Calculated properties

trigonal As₄Sb₂Sn₂Sr (P3̄m1, trigonal); DFT (PBEsol); shear modulus 35 GPa; Young's modulus 86 GPa
tetragonal AlBiNi₂Zr₂ (I4̄2d, tetragonal); r2SCAN meta-GGA; shear modulus 74.8 GPa; Young's modulus 187 GPa; Poisson ratio 0.25; density 7.88 g/cm³; hydrostatic bulk modulus 124 GPa; universal anisotropy index 0.07
orthorhombic PdS₄Y₆ (Cmcm, orthorhombic); r2SCAN meta-GGA; shear modulus 45.7 GPa; Young's modulus 116 GPa; Poisson ratio 0.27; density 5.07 g/cm³; hydrostatic bulk modulus 85.4 GPa; universal anisotropy index 0.29
BaSr4Zn5 (P4/mmm); r2SCAN meta-GGA; shear modulus 18.3 GPa; Young's modulus 44.8 GPa; Poisson ratio 0.22; density 4.48 g/cm³; hydrostatic bulk modulus 26.9 GPa; universal anisotropy index 0.10
monoclinic NbSb₄V (Cm, monoclinic); r2SCAN meta-GGA; shear modulus 70.0 GPa; Young's modulus 165 GPa; Poisson ratio 0.18; density 7.96 g/cm³; hydrostatic bulk modulus 84.9 GPa; universal anisotropy index 0.44
Ti3Ni20P6 (Fm-3m); DFT (PBEsol); shear modulus 52 GPa; Young's modulus 143 GPa
monoclinic NiPdS₄ (C2/c, monoclinic); r2SCAN+rVV10; shear modulus 29.9 GPa; Young's modulus 75.3 GPa; Poisson ratio 0.26; density 4.44 g/cm³; hydrostatic bulk modulus 27.7 GPa; universal anisotropy index 20
cubic Co₄NiS₈ (F4̄3m, cubic); r2SCAN meta-GGA; shear modulus 42.5 GPa; Young's modulus 107 GPa; Poisson ratio 0.26; density 4.53 g/cm³; hydrostatic bulk modulus 74.6 GPa; universal anisotropy index 0.01
hexagonal CGe₃Nb₅ (P6₃/mcm, hexagonal); r2SCAN+rVV10; shear modulus 116 GPa; Young's modulus 291 GPa
fluorite-type AuIn₂; r2SCAN meta-GGA; shear modulus 21.9 GPa; Young's modulus 59.2 GPa; Poisson ratio 0.35; density 9.99 g/cm³; hydrostatic bulk modulus 67.7 GPa; universal anisotropy index 0.12; vs expt.: density 10.3 g/cm³
rhombohedral AgAuPdPt (R3m, rhombohedral); r2SCAN meta-GGA; shear modulus 47.8 GPa; Young's modulus 131 GPa; Poisson ratio 0.37; density 15.6 g/cm³; hydrostatic bulk modulus 173 GPa; universal anisotropy index 0.90
rhombohedral hafnium monophosphide (HfP) (R3m, rhombohedral); r2SCAN meta-GGA; shear modulus 90.0 GPa; Young's modulus 225 GPa; Poisson ratio 0.25; density 9.67 g/cm³; hydrostatic bulk modulus 150 GPa; universal anisotropy index 0.43; vs expt.: HfP (hexagonal, P63/mmc): density 9.78 g/cm³ (theoretical density)
YGaN2 (Pna21); r2SCAN meta-GGA; shear modulus 46 GPa; Young's modulus 126 GPa
orthorhombic vanadium(II) phosphate (V₃(PO₄)₂) (Cmce, orthorhombic); r2SCAN+U; shear modulus 87 GPa; Young's modulus 218 GPa
orthorhombic CuGeIrS₄ (Imma, orthorhombic); r2SCAN meta-GGA; shear modulus 60.9 GPa; Young's modulus 154 GPa; Poisson ratio 0.26; density 6.23 g/cm³; hydrostatic bulk modulus 108 GPa; universal anisotropy index 0.22
Ca2Rh3Ir2B4 (Fmmm); r2SCAN meta-GGA; shear modulus 95.9 GPa; Young's modulus 245 GPa; Poisson ratio 0.28; density 8.99 g/cm³; hydrostatic bulk modulus 180 GPa; universal anisotropy index 0.32